Calculated properties

Formula	Space group	Case	Functional	Remark	Number of unpaired spins in charge state +2	Number of unpaired spins in charge state +1
Zn3SeS2	Cc	Ce_Zn, site at 0.02 0.24 0.5, multiplicity 4, Wyckoff letter a	r²SCAN with HSE06 band edges	further charges may be stable	0.00	1